First-principles data

orthorhombic U3Fe2Ge7 [Cmmm, orthorhombic] / r²SCAN / energy above the hull (EAH) 9 meV atom⁻¹ / atomization energy per atom 4.72 eV atom⁻¹ / density of states at the Fermi energy 0.60 per eV per atom / bare linear specific-heat coefficient γb 16.9 mJ/(mol K²) / density 9.96 g/cm3 / formation energy with SOC -0.315 eV atom⁻¹
orthorhombic Pd5AuBi2 [Pmma, orthorhombic] / r²SCAN / energy above the hull (EAH) 24 meV atom⁻¹ / atomization energy per atom 3.77 eV atom⁻¹ / density of states at the Fermi energy 0.37 per eV per atom / bare linear specific-heat coefficient γb 7.04 mJ/(mol K²) / density 13.35 g/cm3 / formation energy with SOC -0.145 eV atom⁻¹
tetragonal ZnAl2GeN4 [I-42m, tetragonal] / first-order quasi-harmonic phonons in HSE06 (with r²SCAN's k-mesh correction) / average linear thermal expansion coefficient at 300 K (HSE06) 3.5 ppm/K / HSE06 average coefficient of linear thermal expansion between 300 and 1000 K 5.1 ppm/K / average Grüneisen parameter at 300 K (HSE06) 0.82 / (∂P/∂T)_V at 300 K (HSE06) 2.04 MPa/K / KR (300 K, HSE06) 195.5 GPa / isobaric molar heat capacity at 300 K using the HSE06 hybrid functional 130.4 J/(mol K)
tetragonal Ni17Ge4Se4 [P4mm, tetragonal] / r²SCAN+rVV10 / energy above the hull (EAH) 12 meV atom⁻¹ / atomization energy per atom 4.70 eV atom⁻¹ / density of states at the Fermi energy 0.41 per eV per atom / bare linear specific-heat coefficient γb 24.2 mJ/(mol K²) / density 8.37 g/cm3
monoclinic Fe5Ni [C2/m, monoclinic] / PBEsol+DMFT (remark: not the ground state) / Sommerfeld parameter γ 45.480 mJ/(mol K²)
orthorhombic CuMn2P2N5 [Cmc2_1, orthorhombic] / harmonic phonons (r²SCAN+rVV10, with PBEsol+U's Born charges) / upper edge divided by lower edge of the lowest-frequency gap in the r2SCAN phonon spectrum (set to 1 without a gap) 1.02 / phonon zero-point energy computed with the r2SCAN functional 87.3 meV atom⁻¹ / S_vib(298 K, r2SCAN) 166 J/(mol K) / harmonic heat capacity CV at 298 K (r2SCAN) 165 J/(mol K)
1T''-VTe2 [C2/m, monoclinic] / PBEsol+DMFT / Sommerfeld parameter γ 9.459 mJ/(mol K²)
cubic PtBiS [P2_13, cubic] / r²SCAN / lowest optical-branch frequency at the BZ center (negative for an imaginary mode) 58.80 cm⁻¹ / αV/3 (300 K) 9.266 ppm/K / thermodynamic Grüneisen parameter γth at 300 K 1.559 / Cp at 300 K 73.32 J/(mol K) / S_298.15 117.87 J/(mol K)
orthorhombic Ba10TiRu4O20 [Fmm2, orthorhombic] / r²SCAN / Cv (T = 50 K) 161 J/(mol K) / Cv (T = 100 K) 385 J/(mol K) / Cv (T = 200 K) 640 J/(mol K) / Cv (T = 298 K) 749 J/(mol K) / Cv (T = 600 K) 836 J/(mol K) / Cv (T = 1000 K) 861 J/(mol K)
orthorhombic RuSn [Cmmm, orthorhombic] / PBEsol+DMFT / Sommerfeld parameter γ 11.618 mJ/(mol K²)
orthorhombic Y3Ni2 [Cmmm, orthorhombic] / r²SCAN / energy above the hull (EAH) 32 meV atom⁻¹ / atomization energy per atom 4.61 eV atom⁻¹ / density of states at the Fermi energy 0.82 per eV per atom / bare linear specific-heat coefficient γb 9.65 mJ/(mol K²) / density 5.57 g/cm3; vs measured: Y3Ni2 (P41212): density 5.52 g/cm³ (X-ray density, X-ray diffraction)
IrIn2 [Fddd] / PBEsol, harmonic, at constant volume / PBEsol harmonic phonon heat capacity CV at 298 K 72.9 J/(mol K)
tetragonal TiSe [P4/mmm, tetragonal] / r²SCAN / αV/3 (300 K) 17.73 ppm/K / thermodynamic Grüneisen parameter γth at 300 K 2.695 / Cp at 300 K 50.28 J/(mol K) / S_298.15 68.42 J/(mol K)
monoclinic PtGeSeS2 [C2/m, monoclinic] / r²SCAN+rVV10 / Cv (T = 50 K) 32.0 J/(mol K) / Cv (T = 100 K) 66.0 J/(mol K) / Cv (T = 200 K) 100.0 J/(mol K) / Cv (T = 298 K) 112.0 J/(mol K) / Cv (T = 600 K) 121.5 J/(mol K) / Cv (T = 1000 K) 123.5 J/(mol K)
TaNbWMo [I4/mmm], -1.5% biaxial strain in the (001) plane / PBEsol+DMFT / Sommerfeld parameter γ 5.720 mJ/(mol K²)
CaMnGe2O6 [C2/c] / r²SCAN+U / 50 K vibrational entropy 10 J/(mol K) / 100 K vibrational entropy 46 J/(mol K) / 200 K vibrational entropy 126 J/(mol K) / 298 K vibrational entropy 194 J/(mol K) / 600 K vibrational entropy 342 J/(mol K) / 1000 K vibrational entropy 463 J/(mol K)
CaCo(PO4)2 [C2/m] / r²SCAN+U / energy above the hull (EAH) 103 meV atom⁻¹ / density of states at the Fermi energy 0.25 per eV per atom / bare linear specific-heat coefficient γb 7.2 mJ/(mol K²) / density 3.34 g/cm3
tetragonal WMoPt2 [I4/mmm, tetragonal], on the lattice of WMoRh2 / PBEsol+DMFT / Sommerfeld parameter γ 8.640 mJ/(mol K²)
RuAl7 [P4/mmm] / PBEsol+DMFT / Sommerfeld parameter γ 7.728 mJ/(mol K²)
rhombohedral YMo6Te8 [R-3, rhombohedral] / r²SCAN+rVV10 / energy above the hull (EAH) 45 meV atom⁻¹ / atomization energy per atom 4.48 eV atom⁻¹ / density of states at the Fermi energy 0.55 per eV per atom / bare linear specific-heat coefficient γb 19.5 mJ/(mol K²) / density 7.64 g/cm3 / formation energy with SOC -0.450 eV atom⁻¹
orthorhombic Ca2Pd2Si [Fdd2, orthorhombic] / r²SCAN / energy above the hull (EAH) 0.0 meV atom⁻¹ / atomization energy per atom 4.24 eV atom⁻¹ / density of states at the Fermi energy 0.25 per eV per atom / bare linear specific-heat coefficient γb 3.00 mJ/(mol K²) / density 5.08 g/cm3
cubic ZnInBi [F-43m, cubic] / r²SCAN+rVV10 / energy above the hull (EAH) 110 meV atom⁻¹ / atomization energy per atom 2.21 eV atom⁻¹ / density of states at the Fermi energy 0.11 per eV per atom / bare linear specific-heat coefficient γb 0.81 mJ/(mol K²) / density 8.23 g/cm3 / formation energy with SOC 0.099 eV atom⁻¹
rhombohedral Rb4Ce3InS8 [R-3m, rhombohedral] / r²SCAN+rVV10 / energy above the hull (EAH) 50 meV atom⁻¹ / atomization energy per atom 4.57 eV atom⁻¹ / density of states at the Fermi energy 0.31 per eV per atom / bare linear specific-heat coefficient γb 11.7 mJ/(mol K²) / density 4.12 g/cm3
tetragonal MoCrPt14 [P4/mmm, tetragonal] / r²SCAN / energy above the hull (EAH) 13 meV atom⁻¹ / atomization energy per atom 5.73 eV atom⁻¹ / density of states at the Fermi energy 1.00 per eV per atom / bare linear specific-heat coefficient γb 37.9 mJ/(mol K²) / density 19.73 g/cm3 / formation energy with SOC -0.173 eV atom⁻¹